## tetragonal BaNb5O8 (P4/m)
DFT-r2SCAN results
total spin moment per formula unit: 0.00 μB

## cubic Li2MnAs (F-43m)
DFT-PBE results
total spin moment per formula unit: 3.87 μB

## cubic Ca4SnBi4 (P-43n)
DFT-r2SCAN results
total spin moment per formula unit: 0.00 μB

## Sc7As2Te2 (Imm2)
r2SCAN+rVV10 results
total spin moment per formula unit: 0.00 μB

## tetragonal Mg4VS5 (I4/m)
r2SCAN+rVV10 results
total spin moment per formula unit: 0.00 μB

## AgAl3S5 (P3m1)
r2SCANh results
total spin moment per formula unit: 0.00 μB

## trigonal MgHf3N (P-3m1)
DFT-r2SCAN results
total spin moment per formula unit: 0.00 μB

## NbO-type MoN
DFT-r2SCAN results
total spin moment per formula unit: 0.00 μB

## CoAlRuCu (I4/mmm)
r2SCAN+rVV10 results
remark: another spin order may be lower
total spin moment per formula unit: 2.44 μB

## triclinic Ag8CdIn7Te8S7I (P1)
HSEsol results
total spin moment per formula unit: 0.00 μB

## Y2Co4Si3P (P4mm)
mBEEF results
total spin moment per formula unit: 1.20 μB

## SrZn2MoN4 (I-42m)
DFT-r2SCAN results
total spin moment per formula unit: 0.00 μB

## rhombohedral Na2CoSnI6 (R3)
DFT-HSE06 results
remark: doubtful: the run may have ended in a false, metastable or unconverged electronic or spin state; another spin order may be lower
total spin moment per formula unit: 1.67 μB

## hexagonal Ni3Pt (P63/mmc)
DFT (LDA) results
total spin moment per formula unit: 2.30 μB

## C15 LaRh2
DFT-HSE06 results
total spin moment per formula unit: 0.2 μB

## cubic HoBi (Fm-3m)
r2SCAN+rVV10 results
remark: 4f moments left out
total spin moment per formula unit: 0.00 μB

## tetragonal Nd4O5Te (I-4)
DFT-PBE results
remark: 4f moments left out
total spin moment per formula unit: 0.00 μB

## Sr11Re4O24 (I41/a)
DFT-r2SCAN results
remark: the magnetic order is undecided
total spin moment per formula unit: 2.00 μB

## Ti2TcRu (Fm-3m)
DFT-r2SCAN results
total spin moment per formula unit: 0.00 μB

## trigonal Al4O5 (P-3)
DFT-r2SCAN results
total spin moment per formula unit: 0.00 μB

## tetragonal MgPt2Hg (P4/mmm)
DFT-r2SCAN results
total spin moment per formula unit: 0.00 μB

## orthorhombic DyTcFe (Imma)
DFT-r2SCAN results
remark: 4f moments left out
total spin moment per formula unit: 0.00 μB

## La2RuPt3P4 (P-4m2)
DFT-r2SCAN results
total spin moment per formula unit: 0.00 μB

## Heusler Co2TiSi
rVV10 results
total spin moment per formula unit: 2.0 μB

## orthorhombic Ga3AsS3 (Pmm2)
DFT-r2SCAN results
total spin moment per formula unit: 0.00 μB

## tetragonal Li3CrF6 (P-4n2)
DFT-r2SCAN results
total spin moment per formula unit: 3.0 μB

## rhombohedral CrSb3S8 (R-3m)
HSE03 results
total spin moment per formula unit: 2.68 μB

## KScVO4F (Pna21)
DFT-r2SCAN results
total spin moment per formula unit: 0.00 μB

## YAlO3 (Pnma)
r2SCAN+rVV10 results
total spin moment per formula unit: 0.00 μB

## AuCu3-type UIn3
DFT-r2SCAN results
total spin moment per formula unit: 0.00 μB

## trigonal BeAl10Si5C4N12 (P3m1)
DFT-HSE06 results
total spin moment per formula unit: 0.00 μB

## monoclinic MnMoS3 (P21/m)
DFT-PBEsol results
remark: not the ground state
total spin moment per formula unit: 1.87 μB